Computed values

formula	symmetry	case	theory	isomer shift δ at the Gd site referred to a source embedded in SmPd<sub>3</sub> [mm/s]	signed quadrupole coupling constant (QCC) of Gd [mm/s]	V<sub>zz</sub>(Gd) [×10²¹ V/m²]	EFG asymmetry parameter η at the Gd site
Al<sub>5</sub>CoGd	P4/mmm, tetragonal	recoil-free γ-ray resonance absorption by gadolinium-155	DFT-r2SCAN	0.44	-0.15	-0.34	0.93
Li3GdSb2	P-3m1	155Gd Mössbauer spectrum	DFT-r2SCAN	0.58	-0.95	-2.16	0.03